A vacant oxygen site (Va$_{O}$) in C$_{12}$H$_6$Li$_2$O$_4$ (P2$_1$/c) (Wyckoff position 4e at (0.1, 0.67, 0.57), chemical potentials fixed by the host's decomposition products) was studied in r2SCAN+rVV10 with HSE06 band edges, where its formation energy with Fermi level at valence band top (charge +2) equals 1.49 eV, its formation energy with Fermi level at valence band top (charge +1) equals 1.24 eV and its formation energy with Fermi level at valence band top (charge 0) equals 2.74 eV.

S on Se's site in Janus SnSeS (P3m1) (in the growth that favours it most) was studied in r2SCAN+rVV10 with HSE06 band edges (remark: further charges may be stable), where its formation energy with Fermi level at valence band top (charge 0) equals -0.10 eV.

Within r2SCAN with HSE06 band edges, interstitial H in Mg2InPN4 (Pmn21) (in the growth that favours it most) is found to have a formation energy with Fermi level at valence band top (charge +1) of -0.55 eV and a formation energy with Fermi level at valence band top (charge -1) of 4.87 eV.

N on O's site in gamma-BiB3O6 (P21/c) (site 4e at 0.15 0.63 0.62, in the growth that favours it most) was studied in r2SCAN with HSE06 band edges, where its formation energy with Fermi level at valence band top (charge +2) equals 0.99 eV, its formation energy with Fermi level at valence band top (charge +1) equals 1.48 eV, its formation energy with Fermi level at valence band top (charge 0) equals 2.50 eV and its formation energy with Fermi level at valence band top (charge -1) equals 4.57 eV.